| Formula | Symmetry | Functional | Result |
|---|---|---|---|
| Ga2SeS | P63mc | HSE06+D3 | computed direct band gap 2.18 eV; ρ 4.67 g cm⁻³; energy relative to competing phases 12 meV per atom |
| BaPd₅Sb₂ | Immm | r²SCAN | DOS at the Fermi level (SOC included) 0.48 per eV per atom |
| BaYGa₃O₇ | Cmm2 | r²SCAN | electric field gradient Vzz at Ba 13.5 ×10²¹ V/m²; asymmetry parameter of the electric field gradient at Ba 0.99; magnitude of the Ba quadrupole coupling constant 76.8 MHz; maximum barium nuclear quadrupole resonance (NQR) frequency 44.2 MHz; electric field gradient Vzz at Y -14.2 ×10²¹ V/m²; asymmetry parameter of the electric field gradient at Y 0.34 |
| HfSnSe₃ | P2₁/m | r²SCAN+rVV10 | shear modulus 16.3 GPa; tensile modulus 41.7 GPa; ν 0.28; ρ 6.61 g cm⁻³; bulk modulus of elasticity 28.4 GPa; universal anisotropy factor AU 2.4 |